Simulation summary

At the HSE06 level, rhombohedral LuSbO3 in R3m shows a computed minimum direct band gap of 4.82 eV. At the HSE06 level, trigonal ordered BiBr1.5Cl1.5 in P312 shows a computed minimum direct band gap of 3.52 eV.